crystal & space group & theory & result \\
\hline
rhombohedral ordered Sn$_{0.25}$Si$_{0.25}$Ge$_{0.5}$ & R3m & PET-MAD-S 1.6 (machine-learned potential) & unit-cell volume (hexagonal axes) 600.2 Å³; number of atoms in the cell 24; volume per atom 25.01 Å³ \\
monoclinic Al$_2$Ga$_2$NP$_3$ & Pm & DFT (PBE) & unit-cell volume (Z = 1) 146.7 Å³; volume per atom 18.34 Å³ \\
O3-CoNaO$_2$ & - & PBE+U & unit-cell volume (hexagonal axes) 116.6 Å³; number of formula units Z 3 \\
trigonal ZnCuS$_2$ & P3m1 & DFT (PBE) & unit-cell volume 77.64 Å³; number of formula units Z 1 \\
Mg3CdO4 & Pm-3m & MACE-MPA-0 (machine-learned potential) & unit-cell volume (8 atoms) 87.63 Å³ \\
orthorhombic CuTaSi & Imma & DFT (r2SCAN) & unit-cell volume 160.2 Å³; number of atoms in the cell 12 \\
cubic Ca$_2$O & Fm$\bar{3}$m & DFT (r2SCAN) & unit-cell volume 215.2 Å³; number of atoms in the cell 12 \\
monoclinic Ti$_8$Rb$_3$Cs$_2$O$_{18}$ & Pm & DFT (r2SCAN) & unit-cell volume 449.8 Å³; number of atoms in the cell 31 \\
V3W2Al & P4/mmm & DFT (r2SCAN) & unit-cell volume (6 atoms) 86.45 Å³ \\
monoclinic AlGaLu$_2$O$_6$ & Cm & DFT (PBEsol) & unit-cell volume 247.8 Å³; number of formula units Z 2; volume per atom 12.39 Å³ \\
cubic PbPtTi & F$\bar{4}$3m & DFT (PBEsol) & unit-cell volume (Z = 4) 245.0 Å³ \\
Hf2Ti2CN3 & P-3m1 & DFT (PBEsol) & unit-cell volume 84.83 Å³; number of formula units Z 1 \\